Simulation summary

[r²SCAN] CuPd₈Ca₃ [R3m]: mean Bader charge (Ca) = 1.40 e, mean Bader charge (Pd) = -0.54 e, mean Bader charge (Cu) = 0.09 e
[r²SCAN] Al₂NiV [P4/mmm]: mean Bader charge (V) = 0.23 e, mean Bader charge (Ni) = -2.12 e, mean Bader charge (Al) = 0.95 e
[r²SCAN] Zn₅CuY₂ [Cmcm]: mean Bader charge (Y) = 1.67 e, mean Bader charge (Cu) = -0.99 e, mean Bader charge (Zn) = -0.47 e